{"formula": "FrAsP2O8", "sg": "#147", "xc": "r2SCAN meta-GGA", "P-site Vzz [×10²¹ V/m²]": -5.59, "asymmetry parameter η of the P EFG tensor": 0.00}
{"formula": "Tl4K3Te4", "sg": "#71", "case": "wavelength: 555, thickness: 200", "xc": "PBEsol, from the optical spectrum", "plasma frequency of the Drude term [eV]": 2.44}